| crystal | space group | measured | method | result |
|---|---|---|---|---|
| Ti5Mn4Ga | P4/mmm | - | DFT-r2SCAN | shear modulus 61.9 GPa; Young's modulus 155 GPa; Poisson ratio 0.25; density 6.27 g/cm³; hydrostatic bulk modulus 105 GPa; universal anisotropy index 0.13 |
| La5AgPb3 | P6_3/mcm | - | DFT-r2SCAN | shear modulus 26.2 GPa; Young's modulus 67.0 GPa; Poisson ratio 0.28; density 8.06 g/cm³; hydrostatic bulk modulus 49.3 GPa; universal anisotropy index 0.11 |
| KGeTaS5 | P-1 | - | DFT-r2SCAN | shear modulus 11.3 GPa; Young's modulus 28.4 GPa; Poisson ratio 0.26; density 3.71 g/cm³; hydrostatic bulk modulus 15.6 GPa; universal anisotropy index 4.1 |
| thiospinel CoRh2S4 | Fd-3m | - | r2SCAN+rVV10 | shear modulus 52 GPa; Young's modulus 134 GPa |
| BaSrAuO3 | C2/m | - | DFT-r2SCAN | shear modulus 40.7 GPa; Young's modulus 106 GPa; Poisson ratio 0.30; density 7.56 g/cm³; universal anisotropy index 1.4; bulk over shear modulus 2.22 |
| Hf2PdAl3 | P6_3/mmc | - | DFT-r2SCAN | shear modulus 90.3 GPa; Young's modulus 223 GPa; Poisson ratio 0.23; density 8.93 g/cm³; hydrostatic bulk modulus 140 GPa; universal anisotropy index 0.00 |
| HfNbMnFe | P4mm | - | DFT-r2SCAN | shear modulus 90.6 GPa; Young's modulus 234 GPa; Poisson ratio 0.29; density 10.7 g/cm³; hydrostatic bulk modulus 186 GPa; universal anisotropy index 0.63 |
| Ca8CoBi3N3 | P4/mmm | - | r2SCAN+rVV10 | shear modulus 48.1 GPa; Young's modulus 114 GPa |
| BaLaZn10 | Pmmm | - | DFT-r2SCAN | shear modulus 32.4 GPa; Young's modulus 83.6 GPa; Poisson ratio 0.29; density 6.88 g/cm³; hydrostatic bulk modulus 66.5 GPa; universal anisotropy index 0.79 |
| MnCoAl5 | P4/mmm | - | DFT-r2SCAN | shear modulus 71.7 GPa; Young's modulus 176 GPa; Poisson ratio 0.23; density 4.01 g/cm³; hydrostatic bulk modulus 109 GPa; universal anisotropy index 0.16 |
| Li4WO5 | I4 | - | DFT-r2SCAN | shear modulus 63 GPa; Young's modulus 148 GPa |
| Y2CO | R-3m | - | DFT-r2SCAN | shear modulus 99.2 GPa; Young's modulus 240 GPa; Poisson ratio 0.21; density 5.57 g/cm³; hydrostatic bulk modulus 138 GPa; universal anisotropy index 0.06 |
| TiFeRh4Zn2 | P4/mmm | - | DFT-r2SCAN | shear modulus 94.9 GPa; Young's modulus 248 GPa; Poisson ratio 0.30; density 9.91 g/cm³; hydrostatic bulk modulus 211 GPa; universal anisotropy index 0.23 |
| Ni2SbTe2 | P63/mmc | - | r2SCAN+rVV10 | shear modulus 26 GPa; Young's modulus 67 GPa |
| InBi | P4/nmm | - | DFT-r2SCAN | shear modulus 13 GPa; Young's modulus 35 GPa |
| Zr2SiAsSe2 | P-4m2 | - | DFT-r2SCAN | shear modulus 35 GPa; Young's modulus 84 GPa |
| Tl6UO12 | R-3 | - | DFT-r2SCAN | shear modulus 34.9 GPa; Young's modulus 96.2 GPa; Poisson ratio 0.38; density 10.2 g/cm³; hydrostatic bulk modulus 133 GPa; universal anisotropy index 0.82 |
| Fe5Ni6Ge | P4/mmm | - | DFT-r2SCAN | shear modulus 74 GPa; Young's modulus 197 GPa |
| LaMgZnGe2 | I-4m2 | - | DFT-r2SCAN | shear modulus 36.4 GPa; Young's modulus 93.3 GPa; Poisson ratio 0.28; density 5.91 g/cm³; hydrostatic bulk modulus 70.5 GPa; universal anisotropy index 0.29 |
| LuTa3O9 | P2_1/m | - | DFT-r2SCAN | shear modulus 92.3 GPa; Young's modulus 231 GPa; Poisson ratio 0.25; density 9.07 g/cm³; hydrostatic bulk modulus 154 GPa; universal anisotropy index 0.99 |
| C12H6N4 | P-1 | - | r2SCAN+rVV10 | shear modulus 7.2 GPa; Young's modulus 18.9 GPa; Poisson ratio 0.31; density 1.51 g/cm³; hydrostatic bulk modulus 11.1 GPa; universal anisotropy index 12 |
| LaRh2GaAs | P4/nmm | - | DFT-r2SCAN | shear modulus 41.3 GPa; Young's modulus 113 GPa; Poisson ratio 0.36; density 8.77 g/cm³; hydrostatic bulk modulus 138 GPa; universal anisotropy index 0.31 |
| Ir6CuGa5 | Cmmm | - | DFT-r2SCAN | shear modulus 97.9 GPa; Young's modulus 260 GPa; Poisson ratio 0.33; density 15.9 g/cm³; hydrostatic bulk modulus 250 GPa; universal anisotropy index 0.08 |
| CuZn3 | Pmm2 | - | DFT-r2SCAN | shear modulus 56.9 GPa; Young's modulus 146 GPa; Poisson ratio 0.29; density 8.19 g/cm³; hydrostatic bulk modulus 114 GPa; universal anisotropy index 0.15 |
| HfTi2Al5 | I4/mmm | - | DFT-r2SCAN | shear modulus 86.0 GPa; Young's modulus 207 GPa; Poisson ratio 0.21; density 5.17 g/cm³; hydrostatic bulk modulus 118 GPa; universal anisotropy index 0.26 |
| orthorhombic Fe3B | - | Fe3B (amorphous): Young's modulus 185 GPa (at magnetic saturation) | DFT-r2SCAN | shear modulus 107 GPa; Young's modulus 274 GPa |
| ScPtGa5 | P4/mmm | - | DFT-r2SCAN | shear modulus 36.6 GPa; Young's modulus 97.9 GPa; Poisson ratio 0.34; density 8.09 g/cm³; hydrostatic bulk modulus 99.5 GPa; universal anisotropy index 0.52 |
| Ca2LaSnN | P4/mmm | - | DFT-r2SCAN | shear modulus 52.6 GPa; Young's modulus 125 GPa; Poisson ratio 0.19; density 4.77 g/cm³; hydrostatic bulk modulus 66.4 GPa; universal anisotropy index 0.05 |
| TiMnFe4 | F-43m | - | DFT-r2SCAN | shear modulus 86.1 GPa; Young's modulus 218 GPa; Poisson ratio 0.26; density 7.01 g/cm³; hydrostatic bulk modulus 155 GPa; universal anisotropy index 0.01 |
| NiTi2O6 | P42/mnm | - | DFT-r2SCAN | shear modulus 105 GPa; Young's modulus 274 GPa |
| Ba7Si21N32 | Pm | - | DFT-r2SCAN | shear modulus 109 GPa; Young's modulus 270 GPa |